Within HSE06, a random solid solution of Sn$_{0.758}$Zr$_{0.242}$Se$_{2}$ in P$\bar{3}$m1, no. 164 is found to have a calculated E$_{g}$^SOC of 0.93 eV.

CuTeSe in Pnma, no. 62 was studied in HSE06, where its calculated E$_{g}$^SOC equals 0.00 eV. In the lab, CuTeSe (phase not stated) shows a band gap of 0 eV (a metal, no gap).

A random solid solution of Bi$_{1.75}$As$_{0.25}$S$_{3}$ in Pnma, no. 62 was studied in HSE06, where its calculated E$_{g}$^SOC equals 1.61 eV and its calculated min. direct gap equals 2.22 eV.

Within HSE06, Zn38PdO40 in P3m1 is found to have a calculated E$_{g}$^SOC of 2.40 eV and a ΔE vs. competing phases of 29 meV/atom.

Within r2SCAN, protactinium diphosphide (PaP$_{2}$) in P4/nmm, no. 129 is found to have a calculated E$_{g}$^SOC of 0.00 eV.

Within HSE06, Y$_{6}$Ge$_{2}$TeSe$_{3}$ in C2/m, no. 12 is found to have a calculated E$_{g}$^SOC of 0.00 eV.

A random alloy of Sr0.5Ba0.5WO4 in I41/a was studied in HSE06, where its calculated E$_{g}$^SOC equals 6.17 eV and its calculated bandgap bowing coefficient b equals 0.04 eV.

Within r2SCAN, niobium tin carbide MAX phase in P6$_{3}$/mmc, no. 194 is found to have a calculated E$_{g}$^SOC of 0.00 eV. As measured, Nb2SnC (P63/mmc) has a band gap of 0 eV (a metal, no gap).